{"formula": "trigonal ScBN2", "sg": "#156", "xc": "MACE-MPA-0 (machine-learned potential)", "unit cell volume [Å³]": 39.90, "number of atoms in the cell": 4}
{"formula": "cubic SnSi3C4", "sg": "#215", "xc": "MACE-MPA-0+D3(BJ) (machine-learned potential)", "unit cell volume [Å³]": 92.00, "number of formula units Z": 1}
{"formula": "monoclinic ZrNiGe2Si2", "sg": "#5", "xc": "r2SCAN", "unit cell volume (Z = 2) [Å³]": 189.1}
{"formula": "cubic MnCo2Pb", "sg": "#225", "xc": "PBEsol", "unit cell volume [Å³]": 216.7, "number of atoms in the cell": 16, "volume per atom [Å³]": 13.54}
{"formula": "tetragonal Li2La3AlTa2O12", "sg": "#142", "xc": "HSE06", "unit cell volume (Z = 8) [Å³]": 2069, "volume per atom [Å³]": 12.93}
{"formula": "tetragonal Ba2CaBN3", "sg": "#123", "xc": "r2SCAN", "unit cell volume (7 atoms) [Å³]": 133.0, "volume per atom [Å³]": 19.00}
{"formula": "Cs2NaLi3Sb2", "sg": "Pm", "xc": "r²SCAN+rVV10", "unit cell volume [Å³]": 263.4, "number of formula units Z": 1}
{"formula": "tetragonal Pd5CuP", "sg": "#123", "xc": "r2SCAN", "unit cell volume [Å³]": 101.8, "number of formula units Z": 1, "volume per atom [Å³]": 14.54}
{"formula": "trigonal InF3", "sg": "#150", "xc": "PET-MAD-S 1.6 (machine-learned potential)", "unit cell volume (Z = 3) [Å³]": 211.6}
{"formula": "tetragonal CuScTe", "sg": "#129", "xc": "r²SCAN+rVV10", "unit cell volume (6 atoms) [Å³]": 125.0}
{"formula": "tetragonal ZrW3Ge2", "sg": "#107", "xc": "r2SCAN", "unit cell volume [Å³]": 207.2, "number of formula units Z": 2, "volume per atom [Å³]": 17.27}
{"formula": "alpha-cristobalite SiO2", "sg": "#92", "xc": "PBE", "unit cell volume [Å³]": 183.7, "number of atoms in the cell": 12, "volume per atom [Å³]": 15.31}
{"formula": "tetragonal LiYSe2", "sg": "#123", "xc": "TPSS", "unit cell volume [Å³]": 91.53, "number of atoms in the cell": 4}
{"formula": "orthorhombic Hf2MoSi6", "sg": "#21", "xc": "AM05", "unit cell volume (18 atoms) [Å³]": 265.4}
{"formula": "trigonal VWAl", "sg": "#156", "xc": "r2SCAN", "unit cell volume [Å³]": 44.01, "number of atoms in the cell": 3}
{"formula": "defect chalcopyrite ZnGa2Se4", "xc": "PBEsol", "unit cell volume [Å³]": 329.3, "number of formula units Z": 2}
{"formula": "cubic Ba2TiSnO6", "sg": "#225", "xc": "PBE", "unit cell volume [Å³]": 552.2, "number of formula units Z": 4}
{"formula": "hexagonal B2NAs", "sg": "#187", "xc": "GFN1-xTB (tight binding)", "remark": "doubtful: it relaxed to a cell whose proportions differ from the given one's by over 8%", "unit cell volume (4 atoms) [Å³]": 49.25}
{"formula": "cubic antiperovskite Li3OCl", "xc": "r2SCAN", "unit cell volume (5 atoms) [Å³]": 58.25}
{"formula": "D022 NbAl3", "xc": "WC", "unit cell volume [Å³]": 125.9, "number of formula units Z": 2, "volume per atom [Å³]": 15.74}
{"formula": "orthorhombic TiHf2NbO8", "sg": "#47", "xc": "MACE-MPA-0 (machine-learned potential)", "unit cell volume (Z = 1) [Å³]": 145.9}
{"formula": "rhombohedral CdZnO2", "sg": "#160", "xc": "r2SCAN", "unit cell volume (hexagonal axes) [Å³]": 166.6, "number of formula units Z": 3}
{"formula": "CsCl-type TmAu", "sg": "#221", "xc": "PBEsol", "unit cell volume [Å³]": 42.68, "number of formula units Z": 1}
{"formula": "orthorhombic NH4VCl3", "sg": "#20", "xc": "r²SCAN+rVV10", "unit cell volume (Z = 4) [Å³]": 473.8, "volume per atom [Å³]": 13.16}